At the r2SCAN+rVV10 level, Ce2KS4 (Pnma, orthorhombic) shows a mean Bader charge (K) of 0.82 e, a mean Bader charge (Ce) of 1.97 e and a mean Bader charge (S) of -1.19 e. At the r2SCAN level, Ca5Pd4Zn (P4/mmm) shows a mean Bader charge (Ca) of 1.32 e, a mean Bader charge (Pd) of -1.39 e and a mean Bader charge (Zn) of -1.07 e. At the r2SCAN level, Cd2F8Rh (C2/m, monoclinic) shows a mean Bader charge (Cd) of 1.56 e, a mean Bader charge (Rh) of 2.05 e and a mean Bader charge (F) of -0.65 e. At the r2SCAN level, AuCLa4 (C2/c, monoclinic) shows a mean Bader charge (La) of 0.97 e, a mean Bader charge (Au) of -1.89 e and a mean Bader charge (C) of -1.97 e. At the r2SCAN+rVV10 level, Ag2BaCl6Rb2 (C2/m, monoclinic) shows a mean Bader charge (Rb) of 0.88 e, a mean Bader charge (Ag) of 0.55 e, a mean Bader charge (Ba) of 1.60 e and a mean Bader charge (Cl) of -0.74 e. According to r2SCAN+rVV10, AcCuRaTe3 (Cmcm, orthorhombic) has a mean Bader charge (Ra) of 1.46 e, a mean Bader charge (Cu) of 0.16 e, a mean Bader charge (Ac) of 1.89 e and a mean Bader charge (Te) of -1.17 e. According to r2SCAN, B3NiTa2 (Fmmm, orthorhombic) has a mean Bader charge (Ta) of 1.65 e, a mean Bader charge (Ni) of -0.97 e and a mean Bader charge (B) of -0.77 e. According to r2SCAN, InZn (P63/mmc, hexagonal) has a mean Bader charge (Zn) of -0.16 e and a mean Bader charge (In) of 0.16 e. At the r2SCAN+rVV10 level, K2SiP2 (Ibam) shows a mean Bader charge (K) of 0.78 e, a mean Bader charge (Si) of 1.98 e and a mean Bader charge (P) of -1.77 e. According to r2SCAN, Al2GaSc (P4/mmm, tetragonal) has a mean Bader charge (Sc) of 1.29 e, a mean Bader charge (Ga) of -1.13 e and a mean Bader charge (Al) of -0.08 e. At the r2SCAN level, Ba2F6OTi (Cc, monoclinic) shows a mean Bader charge (Ba) of 1.74 e, a mean Bader charge (Ti) of 2.43 e, a mean Bader charge (O) of -1.13 e and a mean Bader charge (F) of -0.79 e. At the r2SCAN+rVV10 level, PdRhSe4 (P2/m, monoclinic) shows a mean Bader charge (Pd) of 0.27 e, a mean Bader charge (Rh) of 0.31 e and a mean Bader charge (Se) of -0.15 e.